ZnCsO (space group Immm) / r2SCAN+rVV10 / splitting of the top two valence bands 0.93 eV
BiPt4Sr (space group F-43m) / DFT (r2SCAN) / reflectance dip wavelength 570 nm / reflectance at the local minimum of the reflection spectrum 46 %
Cd2EuP2 (space group P-3m1) / DFT (r2SCAN) / Eu-5d N(E_F) per eV per Eu atom 0.014 / Eu-4f N(E_F) per eV per Eu atom 0.058 / Cd-4d N(E_F) per eV per Cd atom 0.00 / P-3p N(E_F) per eV per P atom 0.008
Pb5MgTi2Nb2O15 (space group Cm) / DFT (r2SCAN) / Pb 6s orbital occupancy per atom 1.9 / VBM-referenced center of mass of the occupied Pb 6s partial DOS -5.55 eV / Pb 6p orbital occupancy per atom 0.9 / VBM-referenced center of mass of the occupied Pb 6p partial DOS -3.34 eV / Ti 3d orbital occupancy per atom 2.0 / VBM-referenced center of mass of the occupied Ti 3d partial DOS -3.42 eV
Mn4YBaP4 (space group P4/mmm), P = 3 GPa / DFT (r2SCAN) / bulk modulus B_0 118 GPa
Au2CaGeSe4 (space group I222), p-type conduction / r2SCAN + SOC (remark: The undoped crystal's own electrons and holes change the coefficient by 10 μV/K or more up to 10¹⁸ per cm³ at 900 K, and the second set's often at heavier doping and lower temperature too. Those values hang on the gap, and on giving electrons and holes the same relaxation time. r2SCAN usually makes a gap too narrow. HSE06 gives these bands a gap of 1.52 eV) / Seebeck coefficient S at T = 900 K and doping concentration 1e+18 cm⁻³ 581 uV/K / Seebeck coefficient S at T = 900 K and doping concentration 1e+19 cm⁻³ 394 uV/K / Seebeck coefficient S at T = 900 K and doping concentration 1e+20 cm⁻³ 203 uV/K / Seebeck coefficient S at T = 900 K and doping concentration 1e+21 cm⁻³ 62 uV/K
Zr5Si3 on top of Si(110), with Pt segregated at the interface / DFT (r2SCAN) / interface energy 0.21 J/m2
MoCr2O6 (space group P4_2/mnm) / r2SCAN+U shifted to the HSE06 gap / refractive index for 589 nm light polarised normal to the c axis 2.92 / c-axis refractive index at 589 nm 3.03
Mn3YBa4O12 (space group R-3m), evaluated at temperature T = 300 K / r2SCAN+U / percentage ratio of third-order to harmonic forces under classical thermal sampling 17 / percentage of the inverse lifetime of heat-carrying phonons due to four-phonon collisions 16 / percentage of κ_lat carried by phonon coherences 16
AgCaSi3 (space group I4mm) / PET-MAD-S 1.6 (machine-learned potential) / lowest zone-center optical phonon frequency (negative if imaginary) 88.94 cm-1
In3Pd12Sb (space group P4/mmm), Sb-121 Moessbauer spectrometry / DFT (r2SCAN) / δ_IS (Sb, rel. to InSb) 0.34 mm/s / quadrupole coupling eQV_zz at the Sb site -0.17 mm/s / V_zz at the Sb nucleus 0.39 ×10²¹ V/m² / (V_xx − V_yy)/V_zz at the Sb site 0.00
rock-salt PbSe / QSGW / minimum direct band gap (QSGW) 0.99 eV [expt.: smallest direct gap 0.29 eV (rocksalt, 300 K)]
In9Sc2Sr (space group P4/mmm) / DFT (r2SCAN) / ħω_p (intraband, unscreened) 5.31 eV / lowest-energy plasmon 11.86 eV / localised surface plasmon Q factor (−ε_1/ε_2) for 633 nm light 0.81 / solar-weighted absorptance of an optically thick sample 28 % / T_vis of a 10 nm film 20 % / hyperbolic bandwidth 0.00 eV
Cd2OS (space group I-42d) / DD-RSH-CAM with spin-orbit coupling / calculated energy band gap 1.79 eV
AgSO3F (space group P2_1), O(F), 2a site at x = 0.26, y = 0.12, z = 0.53, growth conditions giving the lowest defect formation energy / r2SCAN with HSE06 band edges (remark: further charges may be stable) / formation energy at the VBM for charge state 0 -0.03 eV / formation energy at the VBM for charge state -1 1.95 eV
YBa3As3 (space group P2_1/c) / r2SCAN+rVV10 / effective electron mass in the b direction 0.97 m_e / conduction-band effective mass normal to the (001) plane 1.7 m_e / electron mass parallel to the a-axis 2.3 m_e
PdFeSi (space group P-62m) / r2SCAN, with independent particles / film k at 193 nm 1.80 / film refractive index at 193 nm 1.84
GaSc6As2S3 (space group C2/m) / DFT (r2SCAN) / elastic modulus c11 192 GPa / elastic modulus c12 37.7 GPa / elastic modulus c13 35.9 GPa / elastic modulus c22 160 GPa / elastic modulus c23 75.9 GPa / elastic modulus c33 165 GPa
Cd2GeP4 (space group Pnma), V(Ge) / r2SCAN with HSE06 band edges (remark: further charges may be stable) / N_unpaired (q = +2) 0.00 / N_unpaired (q = 0) 0.00 / N_unpaired (q = -1) 1 / N_unpaired (q = -2) 0.00
Li2Cs2GeO4 (space group P-1), evaluated at temperature T = 300 K / DFT (r2SCAN) / lattice thermal conductivity κ_L of an individual 100 nm crystallite along the a axis 1.1 W/(m·K) / intragranular κ_lat along the b axis (grain size 100 nm) 0.99 W/(m·K) / κ_L ∥ c (within one 100 nm grain) 0.68 W/(m·K)
BiVO4 (space group Pbcn), Si on V's site / r2SCAN with HSE06 band edges / N_unpaired (q = +2) 1 / N_unpaired (q = +1) 0.00 / N_unpaired (q = -1) 0.00
Mo3Ge2Si4(100) slab (space group Fmmm) / DFT (r2SCAN) / specific surface energy 2.10 J/m2
Ca2NiPd2 (space group Immm) / DFT (r2SCAN) / Ca-3d N(E_F) per eV per Ca atom 0.16 / Ni-3d N(E_F) per eV per Ni atom 0.66 / Pd-4d N(E_F) per eV per Pd atom 0.15
Mn3WB4 (space group Pm) / DFT (r2SCAN) / cell volume per atom 9.1 A^3/atom